Computed values

When melt-quenched amorphous Te0.75Ge0.15Se0.1 is calculated with r²SCAN with HSE06's shift (remark: a learned potential made the glass; this method failed a lab check: Tauc gap, between like materials), the calculated Tauc gap energy ET is 0.567 eV.
When Al5FeY [P4/mmm, no. 123] is calculated with r2SCAN, the B0 is 89 GPa.
We ran r²SCAN+rVV10 with HSE06 band edges on a Cu monovacancy in CuYBaSe3 [Cmcm, no. 63] and found that its (−/0) charge transition level above the VBM is 0.04 eV and its (−/0) charge transition level below the CBM is 1.74 eV.
We ran r²SCAN+SOC on Ta2NiS5 (tantalum nickel sulfide) [Cmcm, no. 63] (remark: The undoped crystal's own electrons and holes change the coefficient by 10 μV/K or more up to 10²⁰ per cm³ at 300 K, up to 10²⁰ at 600 K and up to 10²¹ at 900 K, and the second set's often at heavier doping and lower temperature too. Those values, of which some even have their sign reversed, hang on the gap, and on giving electrons and holes the same relaxation time. r2SCAN usually makes a gap too narrow. HSE06 gives these bands a gap of 0.46 eV) and found that its intrinsic carrier concentration ni at room temperature is 7.2e+19 cm^-3, its intrinsic carrier concentration ni at T = 600 K is 1.7e+20 cm^-3 and its intrinsic carrier concentration ni at T = 900 K is 2.8e+20 cm^-3.
We ran r²SCAN+rVV10 on IrCdCsBr6 [P312, no. 149] and found that its electric field gradient (EFG) Vzz at cesium nuclei is -7.06 ×10²¹ V/m², its ηQ(Cs) is 0.00, its size of the Cs NMR quadrupolar coupling CQ is 0.586 MHz, its highest Cs NQR frequency is 0.125 MHz, its electric field gradient (EFG) Vzz at cadmium nuclei is 2.87 ×10²¹ V/m² and its ηQ(Cd) is 0.00.
We ran r2SCAN on RhKRb2H6 [Fm-3m, no. 225] and found that its highest H NQR frequency is 0.059 MHz.
We ran r2SCAN on TaCuAl [Amm2] and found that its imaginary part of the interband dielectric function at 0.5 eV is 69, its imaginary part of the interband dielectric function at 0.75 eV is 51, its imaginary part of the interband dielectric function at 1 eV is 49, its imaginary part of the interband dielectric function at 1.25 eV is 45, its imaginary part of the interband dielectric function at 1.5 eV is 31 and its imaginary part of the interband dielectric function at 2 eV is 20.
When VIn2NaCl6 [Pnnm, no. 58] is calculated with r²SCAN+U+rVV10, the AFM–PM transition temperature TN is 1.2 K, the mean-field transition temperature TMF is 3.2 K, the Weiss temperature is -2.6 K, the magnon band width is 0.91 meV and the speed of the fastest magnons is 0.74 km/s.